Computed values

When PtNiFe4 (#47) is calculated with r²SCAN, the total magnetization per formula unit is 13.00 μB.
We ran r²SCAN on IrRhP (#129) and found that its total magnetic moment is 0.00 μB per formula unit.
When SnNiTh (#186) is calculated with r²SCAN, the total magnetic moment is 0.00 μB per formula unit.
When FeAgKO2 (#66) is calculated with r²SCAN, the net moment per formula unit is 0.00 μB.
We ran PBE on MoMgSr2O6 (#12) and found that its total magnetic moment per formula unit is 0.00 μB.
When AlRuVTa (#216) is calculated with PBEsol, the net moment is 2.84 μB/formula unit.
We ran r²SCAN+rVV10 on RhSrSb (#14) and found that its magnetic moment is 0.00 μB per formula unit.
When HfGa2Cl6 (#162) is calculated with r²SCAN+rVV10, the total spin moment is 0.00 μB/formula unit.
We ran r²SCAN on AlZnPd2 (#139) and found that its magnetic moment is 0.00 μB/formula unit.
We ran HSE06 on CaZn4O5 (I-4) and found that its total spin moment is 0.00 μB per formula unit.
We ran r²SCAN on Rh2IrPd (R-3m) (remark: the magnetic order is undecided) and found that its total magnetization per formula unit is 0.4 μB.
We ran r²SCAN on cubic pyrochlore Re2Cd2O7 and found that its total spin moment is 0.00 μB/formula unit.
When GaHgLi2 (#216) is calculated with r²SCAN, the total spin moment is 0.00 μB per formula unit.
We ran r²SCAN on K2VO6As (#5) and found that its magnetic moment is 0.00 μB per formula unit.
We ran PBEsol+SOC on MnLiAgAsTe4 (#82) (remark: another spin order may be lower) and found that its net magnetic moment is 4.07 μB per formula unit.
When ScLaTeO6 (#163) is calculated with r²SCAN, the total magnetic moment is 0.00 μB/formula unit.
When SnAl3Ca2 (#166) is calculated with r²SCAN, the total spin moment per formula unit is 0.00 μB.
When Zr2CrNa3S6 (#12) is calculated with r²SCAN, the total magnetic moment is 3.0 μB per formula unit.
We ran PBEsol on SnMn2Se4 (#65) and found that its net magnetic moment is 0.00 μB per formula unit.
We ran r²SCAN+rVV10 on Tl2CeUS4 (P2/m) and found that its magnetic moment is 0.00 μB per formula unit.
We ran r²SCAN+SOC on FeGa2Al6 (P-62m) and found that its magnetic moment per formula unit is 0.5 μB.
We ran r²SCAN on Pt3Mn2La (#65) and found that its total magnetic moment is 0.00 μB per formula unit.
When Pd32Fe31Mo (#139) is calculated with r²SCAN, the magnetic moment is 106.94 μB per formula unit.
We ran HSE06 on Fe3CoO6 (#8) and found that its total magnetic moment per formula unit is 0.00 μB.